First-principles data

Crystal  Symmetry  Case  Method  Result  measured
Pd1 Te2  Pa3̄  at a pressure of 3 GPa  MACE-MPA-0 (machine-learned potential)  lowest optical phonon at the zone centre (negative if imaginary) 41.61 cm⁻¹  -
RbNa2P  Fm-3m  -  r²SCAN  density 2.73 g/cm³; energy above competing phases 48 meV/atom; cohesive energy 1.93 eV/atom  -
Pd2 Si2 Sr1  I4/mmm  -  r²SCAN  volume 19 Å³ per atom  -
pyrite FeS₂  -  at a pressure of 20 GPa  PET-OMAD-S (machine-learned potential)  longitudinal speed of sound in a polycrystal 9.013 km/s; transverse speed of sound in a polycrystal 5.248 km/s; elastic Debye temperature 770.0 K  FeS2 (pyrite, Pa-3) at ambient pressure: longitudinal speed of sound = 8.1 km/s, transverse speed of sound = 5.18 km/s (isotropic polycrystalline average), Debye temperature = 645 K (calorimetric)
ThGe  Fm-3m  -  r²SCAN  resistivity at 300 K 37 μΩ cm  -
Zn2SnF6  P-31m  -  r²SCAN  net magnetic moment 0.0 μB per atom  -
InHfS4Cl  Pmmn  -  r²SCAN+rVV10  volume 23 Å³ per atom  -
Ca2 In1 S4 Y1  C2/m  -  HSEsol  calculated band gap 1.2 eV  -